Simulation summary

* GeSi19C20 in Pm, (010) surface: HSE06, as a correction to r2SCAN+rVV10 surface electron affinity by HSE06 3.06 eV